At the PBE level, Ca2Mg2CdCuS6 (P31m) (remark: doubtful: the cell and its end members may not have kept one structure) shows an enthalpy of mixing ΔH_mix from the P-62m end members CaMgCuS3 and CaMgCdS3 of 0.539 meV atom⁻¹.